DFT results

We ran Boltzmann equation in r2SCAN+rVV10 on Mg4HgCd2ZnSb16 (space group I222) (temperature: 300) and found that its mean ratio of phonon line width to phonon frequency at 300 K (DFT-BTE, r2SCAN) is 3.04 % and its Wigner coherence term as a fraction of the total lattice thermal conductivity at 300 K (r2SCAN, Boltzmann transport) is 15.11 %.